CrOsBr8 in P2 by r2SCAN+rVV10 => magnetic moment per formula unit 0.00 μB
trigonal Co2 La9 Sn3 in P-3m1 by r2SCAN meta-GGA => magnetic moment per formula unit 0.00 μB
trigonal Cd2 Li7 in P-3m1 by r2SCAN meta-GGA => magnetic moment per formula unit 0.00 μB
cubic Cs2 F6 Li1 Y1 in Fm-3m by r2SCAN+rVV10 => magnetic moment per formula unit 0.00 μB